First-principles data

We ran PBEsol on Nb3Mo (space group Fmmm) and found that its unit cell volume (32 atoms) is 537.8 Å³ and its volume per atom is 16.81 Å³.

When CaZrO2 (space group P63/mmc) is calculated with r2SCAN, the volume of the conventional unit cell is 100.5 Å³, the number of atoms in the cell is 8 and the volume per atom is 12.56 Å³.